First-principles data

* Au-Sn-In compound Au2SnIn (P3m1, no. 156): PBEsol unit cell volume (4 atoms) 92.77 Å³, volume per atom 23.19 Å³